DFT results

| crystal | symmetry | theory | remark | total spin moment [μB per formula unit] |
|---|---|---|---|---|
| La6N5 | P-3m1 | r2SCAN+rVV10 | - | 0.00 |
| Sr2CrNpO6 | I4/m | r2SCAN+U | - | 0.00 |
| Ti₃W₄C₇ | P3m1, trigonal | r2SCAN | - | 0.00 |
| CrFe₂Pt₉ | P4/mmm, tetragonal | PBEsol | other calculations of this phase find no net moment | 11.51 |
| Na₅Sn₂ | R3̄m, rhombohedral | r2SCAN | - | 0.00 |
| SrH₂S₄ | P2₁/c, monoclinic | rev-vdW-DF2 | - | 0.00 |
| Sc₄TiNbIn₆ | I4/mmm, tetragonal | PBEsol+SOC | doubtful | 0.00 |
| PbCuF₆ | P1̄, triclinic | r2SCAN+rVV10 | - | 1.00 |
| NiIr₃ | I4/mmm, tetragonal | r2SCAN | - | 1.3 |
| Li₃Mg₄Hf₉Cd₂ | R3, rhombohedral | r2SCAN | - | 0.00 |
| Fe₄Pt₃Pd₂ | C2/m, monoclinic | r2SCAN | - | 14.63 |
| CaMoO₃ | Pnma, orthorhombic | r2SCAN+U+rVV10 | - | 0.00 |
| RbPaO₃ | Pm3̄m, cubic | r2SCAN+rVV10 | - | 0.00 |
| Pt₇Al | P4/mmm, tetragonal | r2SCAN | - | 0.00 |
| Cu2Sc2Ge4O13 | P21/m | r2SCAN+U | - | 0.00 |
| RbCuVN₂ | P4̄m2, tetragonal | RPBE | another spin order may be lower | 0.98 |